Simulation summary

monoclinic Ga3Mo2Ta4C3 (No. 15)
functional: r2SCAN meta-GGA
mean Ta Bader volume: 13.5 Å3
mean Mo Bader volume: 14.2 Å3
mean Ga Bader volume: 17.7 Å3
mean C Bader volume: 10.3 Å3

orthorhombic LaPTe (No. 62)
functional: r2SCAN+rVV10 shifted to the HSE06 gap
long-wavelength index of refraction: 3.33
electronic part of the relative permittivity (εel): 11.1
index of refraction at 589 nm: 3.68
static electronic birefringence: 0.154
589 nm birefringence: 0.316
direct absorption onset at α = 1 μm⁻¹: 1.28 eV